Computed values

| formula | space group | functional | remark | result | experiment |
|---|---|---|---|---|---|
| VCoTe2 | P21/c, #14 | HSE06 | - | theoretical minimum direct band gap 0.40 eV | - |
| InSb3S6 | Cmc21, #36 | HSE06 | - | theoretical minimum direct band gap 2.03 eV; theoretical E_g^SOC 1.91 eV; theoretical E_g^dir (with SOC) 1.98 eV | - |
| Bi2VO5 | Pbcn | HSE06 | - | theoretical minimum direct band gap 2.26 eV; density ρ 8.26 g/cm^3; formation energy ΔE_cp relative to the most competing phases 156 meV per atom | - |
| ScErO2Te | P21/m, #11 | HSE06 | 4f levels left out | theoretical minimum direct band gap 2.97 eV; theoretical E_g^SOC 1.99 eV; theoretical E_g^dir (with SOC) 2.88 eV | - |
| USbS4 | P2/m, #10 | HSE06 | - | theoretical minimum direct band gap 1.72 eV | - |
| SnSb4Te7 | P-3m1, #164 | HSE06 | - | theoretical minimum direct band gap 0.42 eV; theoretical E_g^SOC 0.00 eV | - |
| C2H14B2N2 | P21/c, #14 | HSE06 | - | theoretical minimum direct band gap 7.40 eV; theoretical E_g^SOC 7.38 eV | - |
| Li13P4N10Br3 | Fm-3m, #225 | HSE06 | - | theoretical minimum direct band gap 4.85 eV; theoretical E_g^SOC 4.74 eV | - |
| AuCa2N | R3m, #160 | r2SCAN | - | theoretical minimum direct band gap 1.01 eV; theoretical E_g^SOC 0.79 eV | - |
| ZnLi4F7 | Cm, #8 | HSE06 | - | theoretical minimum direct band gap 0.23 eV | - |
| LiGeS | P-3m1, #164 | HSE06 | - | theoretical minimum direct band gap 0.41 eV; theoretical E_g^SOC 0.33 eV; theoretical E_g^dir (with SOC) 0.33 eV | - |
| LiAlTe2 | I-42d | HSE06 | - | theoretical minimum direct band gap 3.08 eV | - |
| OsSi4As4 | P1, #1 | HSE06 | - | theoretical minimum direct band gap 2.29 eV; theoretical E_g^SOC 1.81 eV; theoretical E_g^dir (with SOC) 2.20 eV | - |
| CoHPO3·H2O | Pca21 | HSE06 | - | theoretical minimum direct band gap 4.62 eV | - |
| Ba2GaIrO6 | Fm-3m | HSE06 | - | theoretical minimum direct band gap 1.17 eV | - |
| NbB5O10 | P21/c, #14 | HSE06 | - | theoretical minimum direct band gap 5.20 eV; theoretical E_g^SOC 5.20 eV | - |
| NbRbO3 | Cmcm, #63 | r2SCANh | - | theoretical minimum direct band gap 5.25 eV; theoretical E_g^SOC 5.13 eV; density ρ 4.12 g/cm^3; formation energy ΔE_cp relative to the most competing phases 76 meV per atom | - |
| Magnéli phase V5O9 | P-1, #2 | HSE06 | - | theoretical minimum direct band gap 1.58 eV | band gap = 0.2 eV |
| Cd2MgPbF8 | P2/m, #10 | r2SCAN | - | theoretical minimum direct band gap 4.34 eV; theoretical E_g^SOC 3.77 eV | - |
| K3HoP2O8 | P21/m, #11 | r2SCAN | 4f levels left out | theoretical minimum direct band gap 6.07 eV | - |
| C15H17N3O2S | P-1, #2 | HSE06 | - | theoretical minimum direct band gap 2.10 eV; theoretical E_g^SOC 2.01 eV | - |
| In2GaAs3 | Imm2 | HSE06 | - | theoretical minimum direct band gap 0.53 eV; theoretical E_g^SOC 0.43 eV | - |
| BaPbC2O6 | C2/c, #15 | HSE06 | - | theoretical minimum direct band gap 6.00 eV; theoretical E_g^SOC 5.34 eV; theoretical E_g^dir (with SOC) 5.42 eV | - |
| zinc blende CdSe | F-43m, #216 | optB86b-vdW | - | theoretical minimum direct band gap 0.43 eV | band gap = 1.7 eV (sphalerite, 300 K, direct) |
| Cs2GeF4 | P21/m | HSE06 | - | theoretical minimum direct band gap 5.90 eV; theoretical E_g^SOC 5.84 eV | - |
| Ag2PbPuCl8 | P-1 | r2SCAN+U | - | theoretical minimum direct band gap 0.36 eV; theoretical E_g^SOC 0.45 eV | - |
| ZrRh2Sr4O9 | P321, #150 | HSE06 | - | theoretical minimum direct band gap 3.90 eV; theoretical E_g^SOC 3.81 eV | - |
| MnCa3O4 | C2/m, #12 | HSE06 | - | theoretical minimum direct band gap 4.43 eV | - |
| TlEuS2O8 | P2/c, #13 | HSE06 | - | theoretical minimum direct band gap 2.73 eV | - |
| BaBe2As2 | I4/mmm | HSE06 | - | theoretical minimum direct band gap 0.81 eV; theoretical E_g^SOC 0.56 eV; theoretical E_g^dir (with SOC) 0.68 eV | - |
| RbSiH5 | Ima2, #46 | HSE06 | - | theoretical minimum direct band gap 3.70 eV; theoretical E_g^SOC 3.32 eV | - |
| CrPbTeO6 | C2, #5 | HSE06 | - | theoretical minimum direct band gap 1.85 eV; theoretical E_g^SOC 1.79 eV | - |